Simulation summary

We ran r²SCAN on FeNi5Cu2 in I4/mmm and found that its unscreened plasma frequency is 5.84 eV, its rms band velocity at the Fermi level is 5.22 ×10⁵ m/s, its ρ<sub>0λ</sub> product is 9.63 ×10⁻¹⁶ Ω m², its plasma frequency along the direction where it is lowest is 5.79 eV, its maximum plasma frequency is 5.94 eV and its ρλ product along the best axis is 9.30 ×10⁻¹⁶ Ω m². When NiPt<sub>12</sub>Cu<sub>6</sub> in #148 is calculated with r²SCAN, the magnetization M is 0.07 μ_B/atom.